Simulation summary

[DFT (PBEsol)] W3HfSi5 (Cm): conventional cell volume (Z = 2) = 265.0 Å³, volume per atom = 14.72 Å³
[DFT (PBE)] Zr₃Ag₃Hg₂ (Pmm2): conventional cell volume (8 atoms) = 163.2 Å³
[DFT (r2SCAN)] Sr₃Mn₂Sn₇ (Cmmm): conventional cell volume (Z = 2) = 670.1 Å³
[HSEsol] Mg6La4CuAg (Fmm2): conventional cell volume (48 atoms) = 1249 Å³, volume per atom = 26.02 Å³
[r2SCAN+D3] Ca₄SbI₅ (Cmmm): conventional cell volume = 753.2 Å³, number of atoms in the cell = 20
[hybrid DFT (HSE06)] LiCuO (I4/mmm): conventional cell volume (Z = 8) = 274.1 Å³
[DFT (r2SCAN)] CaZn2Al2 (I4/mmm): conventional cell volume = 189.9 Å³, number of atoms in the cell = 10
[DFT (r2SCAN)] CaCuN (P4/mmm): conventional cell volume (Z = 2) = 91.74 Å³, volume per atom = 15.29 Å³
[DFT (LDA)] TiSSe (P3m1): conventional cell volume = 56.31 Å³, number of formula units Z = 1, volume per atom = 18.77 Å³
[r2SCAN+SOC] TiGe (Cmcm): conventional cell volume = 127.7 Å³, number of atoms in the cell = 8
[DFT (r2SCAN)] FeVO₃ (C2/m): conventional cell volume = 203.8 Å³, number of formula units Z = 4
[r2SCAN+SOC] Si10GeCSn8 (P1): conventional cell volume = 483.7 Å³, number of formula units Z = 1, volume per atom = 24.19 Å³
[DFT (PBEsol)] Ni₃B (Pnma): conventional cell volume = 145.6 Å³, number of atoms in the cell = 16, volume per atom = 9.097 Å³
[GFN1-xTB (tight binding)] Ti₅HfCN₅ (Cm): conventional cell volume (Z = 2) = 227.2 Å³, volume per atom = 9.469 Å³
[DFT (LDA)] CdSiP₂ (P3m1): conventional cell volume (Z = 1) = 83.68 Å³
[PET-OMat-S (machine-learned potential)] fluorite-type CoSi₂ (Fm3̄m): conventional cell volume = 153.7 Å³, number of atoms in the cell = 12